Calculated properties

TaCuSr2S5 (Cmc2_1, No. 36)
functional: r²SCAN
states at the Fermi level per eV per atom of its element (Sr 4d): 0.013
states at the Fermi level per eV per atom of its element (Cu 3d): 0.15
states at the Fermi level per eV per atom of its element (Ta 5d): 0.23
states at the Fermi level per eV per atom of its element (S 3p): 0.074

Al5Fe6Ta (P2/m, No. 10)
functional: r²SCAN
states at the Fermi level per eV per atom of its element (Ta 5d): 0.26
states at the Fermi level per eV per atom of its element (Fe 3d): 0.77
states at the Fermi level per eV per atom of its element (Al 3p): 0.13

Ga4Pt2Sr3 (C2/m, No. 12)
functional: r²SCAN
states at the Fermi level per eV per atom of its element (Sr 4d): 0.40
states at the Fermi level per eV per atom of its element (Pt 5d): 0.29
states at the Fermi level per eV per atom of its element (Ga 4s): 0.044
states at the Fermi level per eV per atom of its element (Ga 4p): 0.75

Al3AuCu2Zr3 (P-62m, No. 189)
functional: r²SCAN
states at the Fermi level per eV per atom of its element (Zr 4d): 0.58
states at the Fermi level per eV per atom of its element (Cu 3d): 0.12
states at the Fermi level per eV per atom of its element (Au 5d): 0.040
states at the Fermi level per eV per atom of its element (Al 3p): 0.16

SnPd2Yb (Fm-3m, No. 225)
functional: r²SCAN
states at the Fermi level per eV per atom of its element (Yb 5d): 0.43
states at the Fermi level per eV per atom of its element (Yb 4f): 4.42
states at the Fermi level per eV per atom of its element (Pd 4d): 0.29
states at the Fermi level per eV per atom of its element (Sn 5s): 0.038
states at the Fermi level per eV per atom of its element (Sn 5p): 0.57

La2Pd4Ge3P (P-4m2)
functional: r²SCAN
states at the Fermi level per eV per atom of its element (La 5d): 0.80
states at the Fermi level per eV per atom of its element (La 4f): 0.11
states at the Fermi level per eV per atom of its element (Pd 4d): 0.35
states at the Fermi level per eV per atom of its element (Ge 4s): 0.078
states at the Fermi level per eV per atom of its element (Ge 4p): 0.57
states at the Fermi level per eV per atom of its element (P 3p): 0.37

IrYSrO6 (P-31c, No. 163)
functional: r²SCAN
states at the Fermi level per eV per atom of its element (Sr 4d): 0.055
states at the Fermi level per eV per atom of its element (Y 4d): 0.060
states at the Fermi level per eV per atom of its element (Ir 5d): 1.52
states at the Fermi level per eV per atom of its element (O 2p): 0.46

RhCa2Ge2 (P4/mbm, No. 127)
functional: r²SCAN
states at the Fermi level per eV per atom of its element (Ca 3d): 0.23
states at the Fermi level per eV per atom of its element (Rh 4d): 0.53
states at the Fermi level per eV per atom of its element (Ge 4s): 0.002
states at the Fermi level per eV per atom of its element (Ge 4p): 0.32